{"formula": "monoclinic Na2LaScTe4", "sg": "P2/m", "xc": "mBEEF", "cell volume V [Å³]": 255.6, "number of formula units Z": 1}
{"formula": "cubic Ca3SbBr3", "sg": "Pm-3m", "xc": "r2SCAN", "conventional cell volume (Z = 1) [Å³]": 228.1, "volume per atom [Å³]": 32.58}
{"formula": "hexagonal Sc2Zn3Al", "sg": "P6_3/mmc", "xc": "r2SCAN", "unit-cell volume [Å³]": 202.0, "number of formula units Z": 2}
{"formula": "WMo2Cr", "sg": "P4mm", "xc": "PET-OMat-S (machine-learned potential)", "cell volume V (4 atoms) [Å³]": 59.50}
{"formula": "rhombohedral CuInSn2O6", "sg": "R3", "xc": "PBEsol", "volume of the conventional unit cell (hexagonal axes) [Å³]": 370.1, "number of atoms in the cell": 30}
{"formula": "cubic Ba2CoZnSe6", "sg": "Fm-3m", "xc": "r2SCAN", "unit cell volume [Å³]": 985.1, "number of atoms in the cell": 40}
{"formula": "orthorhombic NbAu2", "sg": "Cmcm", "xc": "PET-MAD-S 1.6 (machine-learned potential)", "volume of the unit cell (12 atoms) [Å³]": 209.3, "volume per atom [Å³]": 17.44}
{"formula": "orthorhombic Y2TiO5", "xc": "HSE06", "unit cell volume [Å³]": 426.2, "number of atoms in the cell": 32, "volume per atom [Å³]": 13.32}
{"formula": "orthorhombic MgPt4Ni2Pd2", "sg": "Imm2", "xc": "r2SCAN", "remark": "doubtful", "unit cell volume (Z = 2) [Å³]": 258.1}
{"formula": "tetragonal CrAu3", "sg": "I4/mmm", "xc": "HSE06", "cell volume V (8 atoms) [Å³]": 137.0}
{"formula": "tetragonal Zn2AlAsN4", "sg": "I-4", "xc": "r²SCANh", "cell volume V (16 atoms) [Å³]": 176.8}
{"formula": "Ba6Ni3N", "sg": "P-3m1", "xc": "r2SCAN", "conventional cell volume (10 atoms) [Å³]": 368.5}
{"formula": "tetragonal Sr2La6Li3Mg", "sg": "I4mm", "xc": "r2SCAN", "unit cell volume [Å³]": 856.1, "number of formula units Z": 2, "volume per atom [Å³]": 35.67}
{"formula": "orthorhombic SrPd6Bi", "sg": "Cmmm", "xc": "PBEsol", "conventional cell volume [Å³]": 827.2, "number of formula units Z": 6}
{"formula": "monoclinic MgCd4ZnSeS5", "sg": "Pm", "xc": "LDA", "volume of the unit cell (Z = 1) [Å³]": 279.0}
{"formula": "rock-salt TiN", "xc": "PBEsol", "conventional cell volume [Å³]": 74.64, "number of formula units Z": 4}
{"formula": "hexagonal CdTe", "xc": "PBEsol", "unit-cell volume (4 atoms) [Å³]": 136.7}
{"formula": "tetragonal Pt4Cu3Sn", "sg": "I4/mmm", "xc": "r2SCAN", "unit cell volume (Z = 2) [Å³]": 230.5, "volume per atom [Å³]": 14.41}
{"formula": "orthorhombic CeNiAl2", "sg": "Cmcm", "xc": "PBEsol", "cell volume (Z = 4) [Å³]": 287.2, "volume per atom [Å³]": 17.95}
{"formula": "cubic Sr2MnFeO6", "sg": "Fm-3m", "xc": "r2SCAN", "unit cell volume [Å³]": 446.8, "number of atoms in the cell": 40}
{"formula": "tetragonal Rb2CaMnF6", "sg": "P4/mmm", "xc": "PBE+U", "volume of the conventional unit cell (10 atoms) [Å³]": 171.8}
{"formula": "Hf3VSi4", "sg": "Pmmm", "xc": "HSE06", "unit cell volume [Å³]": 131.7, "number of formula units Z": 1}
{"formula": "orthorhombic MnNi3Co2", "sg": "Amm2", "xc": "PBEsol", "cell volume V (12 atoms) [Å³]": 125.9}
{"formula": "TaNbSi", "sg": "P3m1", "xc": "PBE", "unit cell volume [Å³]": 53.18, "number of atoms in the cell": 3}
{"formula": "trigonal KBa", "sg": "P-3m1", "xc": "r2SCAN", "cell volume [Å³]": 286.8, "number of formula units Z": 2}
{"formula": "AuLi2Zn", "sg": "F-43m", "xc": "r2SCAN", "unit cell volume (Z = 4) [Å³]": 233.6}
{"formula": "orthorhombic Ir2In2B", "sg": "Immm", "xc": "r2SCAN", "cell volume (10 atoms) [Å³]": 159.5}
{"formula": "orthorhombic Li3Sr2TaN4", "sg": "Pnnm", "xc": "r2SCAN", "unit cell volume [Å³]": 543.6, "number of formula units Z": 4}
{"formula": "Fe4TlSb12", "sg": "Im-3", "xc": "r2SCAN", "conventional cell volume (Z = 2) [Å³]": 794.2}
{"formula": "orthorhombic Mg4Ni2TcO8", "sg": "Pmmn", "xc": "r²SCAN+U", "volume of the conventional unit cell [Å³]": 301.8, "number of formula units Z": 2}
{"formula": "triclinic Bi7TaSi8O28", "sg": "P1", "xc": "r2SCAN", "volume of the conventional unit cell [Å³]": 607.6, "number of atoms in the cell": 44}
{"formula": "trigonal Sc15Mg6B18F2", "sg": "P31m", "xc": "r2SCAN", "volume of the conventional unit cell (41 atoms) [Å³]": 565.0, "volume per atom [Å³]": 13.78}